| compound | case | functional | interstitial hydrogen binding energy [eV] | change in cell volume induced by one extra hydrogen atom [Å3] | change in total cell magnetisation on addition of one hydrogen atom [Bohr magnetons] |
|---|---|---|---|---|---|
| hexagonal tantalum diboride | point defect H_i | r2SCAN | -2.64 | 3.1 | 0.00 |